crystal; space group; system; theory; remark; result; experiment
As1 Ba1 Bi1 O6; P312; -; DFT (r2SCAN); -; VB1–VB2 splitting 0.00 eV; -
Ga2 Nb3 Ti1; Cmmm; -; PET-OMAD-S (machine-learned potential); without LO-TO splitting; ω_max(Γ) 264 cm-1; -
Ca1 Cd2 O3; P3̄m1; -; hybrid DFT (HSE06); -; theoretical band gap 2.08 eV; -
SrGdYO4; Pnma; random alloy; DFT (r2SCAN); -; cell volume per atom 14.9 Å³/atom; -
Al1 O3 Ti1; P1̄; -; DFT (r2SCAN); -; "maximum local moment m_max 0.64 μ_B; saturation magnetization 0.00 T; energy change from FM to the most stable non-FM ordering -6 meV per magnetic atom"; -
C₅H₄Br₂OS₂; C2/c; 1 GPa; GLLB-SC; -; hole eff. mass (directional harmonic avg.) 1.036 mₑ; -
Ca2 Cu1 O6 Ru1; C2; -; DFT (r2SCAN); -; "average spin moment per Cu atom including induced moments 1.5 μ_B; average spin moment per Ru atom including induced moments 2.48 μ_B"; -
F7 Fr1 Tl2; Cmmm; -; hybrid DFT (HSE06); -; theoretical band gap 3.77 eV; -
Ca1 Sn3; Pm3̄m; -; PBEsol with spin–orbit coupling; -; energy below which phonons contribute half of the electrical resistivity at 77 K 9.4 meV; -
Ir6 Mn1 Mo1; P4/mmm; -; DFT (r2SCAN); metallic, and in good metals electrons carry most of the heat; "Pugh ratio (K/G) 1.56; speed of longitudinal sound waves 5.62 km s⁻¹; shear wave velocity 3.30 km s⁻¹; mean sound speed 3.66 km s⁻¹; θ_D 450 K; minimal lattice thermal conductivity (k_min) 1.2 W m-1 K-1"; -
Ge-Se-In glass (37 at.% Se and 14 at.% In, balance Ge); -; -; r²SCAN+rVV10; a learned potential made the glass; "density ρ 5.196 g/cm^3; Young's modulus E 44.555 GPa; average number of nearest neighbors per atom 3.467; avg. bond length 2.559 angstrom; formation energy -0.141 eV/atom"; -
Au1 Mo1 Zr2; P4/mmm; -; r²SCAN+SOC; -; cell volume per atom 19.1 Å³/atom; -
monoclinic HfO₂; -; Sn replacing Hf neighboring S replacing O; DFT (r2SCAN); a level of S_O–Sn_Hf may be missing; metastable ε(1-/2-) − E_v 3.58 eV; -
Ti2Co3Pt3; Pmmm; -; DFT (r2SCAN); -; "elastic stiffness C11 351 GPa; elastic stiffness C12 163 GPa; elastic stiffness C13 144 GPa; elastic stiffness C22 332 GPa; elastic stiffness C23 177 GPa; elastic stiffness C33 289 GPa"; -
Ra2NiTaO6; Fm-3m; -; r²SCAN+U; -; density of states at the Fermi level with spin-orbit coupling 0.37 per eV per atom; -
Rh3 Sc2 Ti1; Cmmm; -; PBEsol+DMFT; -; "maximum dynamically screened moment of a d shell in the paramagnetic state 0.130 μ_B; largest equal-time local magnetic moment of any d shell 1.562 μ_B; m*/m_band 1.126"; -
Cl1 Nd1 Pd1; P3̄m1; temperature: 300; Boltzmann equation in r²SCAN+rVV10; -; "average lattice thermal conductivity at 300 K from the Boltzmann transport equation with r2SCAN 1.55 W m-1 K-1; r2SCAN BTE phonon thermal conductivity κ_ph in the direction of poorest heat conduction at 300 K 0.53 W m-1 K-1; κ_L,max/κ_L,min (r2SCAN+vdW, 300 K) 3.86; mean fractional phonon linewidth ⟨Γ/ω⟩ at T = 300 K from vdW-corrected r²SCAN 3.1 %; wave-like tunneling fraction of the lattice thermal conductivity at 300 K from the Boltzmann transport equation with r2SCAN 8.00 %"; -
Al1 Ba1 Na1 S3; Pnma; at T = 300 K; DFT (r2SCAN); -; "intragrain lattice thermal conductivity along a for a grain size of 100 nm 0.52 W m-1 K-1; b-axis lattice thermal conductivity of a single 100 nm grain 0.67 W m-1 K-1; phonon thermal conductivity in the c direction inside one 100 nm grain 0.54 W m-1 K-1"; -
Co1 Ge2 La1 Pd1; I4̄m2; -; DFT (r2SCAN); -; bulk elastic modulus 108 GPa; -
Mg1 O7 P2 Sn1; P2₁/c; -; DFT (r2SCAN); -; "mean Bader effective charge Q_B of Mg 1.79 e; mean Bader effective charge Q_B of Sn 1.52 e; mean Bader effective charge Q_B of P 3.89 e; mean Bader effective charge Q_B of O -1.58 e"; -
La1 Ni1 O4 Sr1; Cmcm; -; r²SCAN+U; -; "normalized volume derivative of the magnetic moment, (V/M)(dM/dV) 1.35; bulk modulus −V(∂P/∂V) 147 GPa"; -
Cu1 Rh1 S4 Sn1; P4₁22; -; DFT (r2SCAN); -; bulk elastic modulus 97 GPa; -
Cd2 Hg1 Mg1 S4; I4̄2m; -; r²SCAN+rVV10; -; electron band mass 0.19 mₑ; -
Bi4Zn3Ni3O16; P21/c; -; r²SCAN+U; the magnetic order is undecided; "maximum local moment m_max 1.66 μ_B; saturation magnetization 0.07 T; absolute DOS spin polarization at E_F 87 %; energy change from FM to the most stable non-FM ordering -20 meV per magnetic atom"; -
As8 Te9; R3̄m; (0001) facet, Te-terminated, with As, Te, As, Te, Te, As, Te, As, Te and As beneath; r²SCAN+rVV10; -; vacuum work function 4.53 eV; -
57R-SiC; -; -; DFT (r2SCAN); -; "ordinary refractive index 2.558; index of refraction for c-polarized light 2.595"; "SiC (6H, P63mc): refractive index 2.7553 (at 467 nm, along c, prism); SiC (phase not stated): refractive index 2.648 (at 589 nm, in the basal plane)"
B1 O3 P1 Sr3; P6₃/mmc; -; DFT (r2SCAN); -; "principal component of the electric field gradient at the oxygen site -5.18 ×10²¹ V/m²; asymmetry parameter of the electric field gradient at O 0.62; magnitude of the O quadrupole coupling constant 3.21 MHz; highest-frequency O NQR line 0.904 MHz"; -
Ge2 O8 Ti1 Zr1; Imm2; -; hybrid DFT (HSE06); -; "density ρ 5.465 g/cm^3; average nearest-neighbor distance 1.900 angstrom; a-axis lattice constant 6.382 angstrom; b-axis lattice constant 6.510 angstrom; c 6.032 angstrom; average Ge-site bond length (6 nearest neighbors) 1.915 angstrom"; -
La3Pd2Sb4; C2/m; -; r²SCAN+rVV10; -; average interband dielectric loss factor ε″ over the 800–2500 nm band 27; -
ZrNiRuIn; F-43m; -; DFT (r2SCAN); -; "m(Ni) 0.48 μ_B; m(Ru) 0.32 μ_B"; -
Cd3 Pb1 Se5 Sn1; R3m; -; hybrid DFT (HSE06); -; theoretical band gap 0.45 eV; -
Ca8 F8 Se1 Te3; C2/m; at the lattice parameters of Ca₈Te₃SeH₈; DFT (r2SCAN); -; "average nearest-neighbor distance 2.502 angstrom; average F-site bond length (4 nearest neighbors) 2.324 angstrom"; -